Calculated properties

Formula & Space group & Theory & Result \\
\hline
Ti4CoC2 & Cmcm & r2SCAN & mean Bader charge (Ti) 1.47 e; mean Bader charge (Co) -1.86 e; mean Bader charge (C) -2.00 e \\
V2NiPt5 & Pbam & r2SCAN & mean Bader charge (V) 1.37 e; mean Bader charge (Ni) 0.19 e; mean Bader charge (Pt) -0.59 e \\